Calculated properties

## hexagonal Ca$_3$Rh$_4$Al$_{12}$ in No. 194
DFT-r2SCAN results
interband part of Im ε(ω) at a photon energy of 3 eV: 19
interband part of Im ε(ω) at a photon energy of 5 eV: 9.4

## tetragonal Mn$_3$Fe$_4$ in No. 139
DFT-r2SCAN results
interband part of Im ε(ω) at a photon energy of 0.5 eV: 64
interband part of Im ε(ω) at a photon energy of 0.75 eV: 66
interband part of Im ε(ω) at a photon energy of 1 eV: 43
interband part of Im ε(ω) at a photon energy of 1.25 eV: 38
interband part of Im ε(ω) at a photon energy of 1.5 eV: 37
interband part of Im ε(ω) at a photon energy of 2 eV: 29

## monoclinic Sr$_3$Cu$_4$Zn$_2$ in No. 12
DFT-r2SCAN results
interband part of Im ε(ω) at a photon energy of 3 eV: 4.4
interband part of Im ε(ω) at a photon energy of 5 eV: 3.8

## Mn2AlO6 in P-31m
r²SCAN+U results
interband part of Im ε(ω) at a photon energy of 0.5 eV: 7.3
interband part of Im ε(ω) at a photon energy of 0.75 eV: 9.8
interband part of Im ε(ω) at a photon energy of 1 eV: 4.4
interband part of Im ε(ω) at a photon energy of 1.25 eV: 5.5
interband part of Im ε(ω) at a photon energy of 1.5 eV: 2.4
interband part of Im ε(ω) at a photon energy of 2 eV: 1.0